First-principles data

Crystal	Symmetry	Method	Result
trigonal Mg₄ZnIn₇	P3̄m1, no. 164	r2SCAN	average QTAIM charge of Mg 1.39 e; average QTAIM charge of Zn -0.05 e; average QTAIM charge of In -0.79 e
tetragonal ordered MgSe₀.₂S₀.₈	I4/mmm, no. 139	r2SCAN	average QTAIM charge of Mg 1.71 e; average QTAIM charge of Se -1.68 e; average QTAIM charge of S -1.71 e
rhombohedral SrCaIrAl	R3m, no. 160	r²SCAN+rVV10	average QTAIM charge of Sr 1.11 e; average QTAIM charge of Ca 0.94 e; average QTAIM charge of Ir -3.46 e; average QTAIM charge of Al 1.42 e
triclinic NaCa₃MgFeSi₄O₁₄	P1, no. 1	r²SCAN+U	average QTAIM charge of Na 0.90 e; average QTAIM charge of Ca 1.66 e; average QTAIM charge of Mg 1.75 e; average QTAIM charge of Fe 1.90 e; average QTAIM charge of Si 3.30 e; average QTAIM charge of O -1.62 e
cubic Sr₃CaNi	Pm3̄m, no. 221	r2SCAN	average QTAIM charge of Sr 1.03 e; average QTAIM charge of Ca -0.86 e; average QTAIM charge of Ni -2.23 e
rhombohedral RbIr(PO₄)₂	R3̄, no. 148	r2SCAN	average QTAIM charge of Rb 0.92 e; average QTAIM charge of Ir 2.21 e; average QTAIM charge of P 3.86 e; average QTAIM charge of O -1.36 e
rhombohedral ScPuO₄	R3̄m, no. 166	r²SCAN+U	average QTAIM charge of Sc 2.15 e; average QTAIM charge of Pu 2.62 e; average QTAIM charge of O -1.19 e
hexagonal MgMnB₄	P6/mmm, no. 191	r2SCAN	average QTAIM charge of Mg 1.68 e; average QTAIM charge of Mn 1.07 e; average QTAIM charge of B -0.69 e
monoclinic PtAu₂Sn₄	C2/m, no. 12	r2SCAN	average QTAIM charge of Pt -1.06 e; average QTAIM charge of Au -0.81 e; average QTAIM charge of Sn 0.67 e
trigonal KCdInBr₆	P3̄1c, no. 163	r²SCAN+rVV10	average QTAIM charge of K 0.86 e; average QTAIM charge of Cd 1.10 e; average QTAIM charge of In 1.55 e; average QTAIM charge of Br -0.58 e
trigonal Ag₂PtI₆	P3̄1m, no. 162	r²SCAN+rVV10	average QTAIM charge of Ag 0.38 e; average QTAIM charge of Pt 0.15 e; average QTAIM charge of I -0.15 e
monoclinic C₁₂H₁₂CuN₁₀O₂	P2₁/c, no. 14	r²SCAN+rVV10	average QTAIM charge of Cu 1.19 e; average QTAIM charge of C 0.35 e; average QTAIM charge of O -1.26 e; average QTAIM charge of N -0.62 e; average QTAIM charge of H 0.28 e
monoclinic BaCa(BO₃)F (BCBF)	Cm, no. 8	r2SCAN	average QTAIM charge of Ba 1.66 e; average QTAIM charge of Ca 1.61 e; average QTAIM charge of B 2.39 e; average QTAIM charge of O -1.60 e; average QTAIM charge of F -0.85 e
monazite-type yttrium phosphate	-	r2SCAN	average QTAIM charge of Y 2.36 e; average QTAIM charge of P 3.88 e; average QTAIM charge of O -1.56 e
SnO2	Pbcn	r2SCAN	average QTAIM charge of Sn 2.62 e; average QTAIM charge of O -1.31 e
orthorhombic Na₂DyWO₄(PO₄)	Ibca, no. 73	r2SCAN	average QTAIM charge of Na 0.91 e; average QTAIM charge of Dy 2.29 e; average QTAIM charge of W 2.94 e; average QTAIM charge of P 3.88 e; average QTAIM charge of O -1.36 e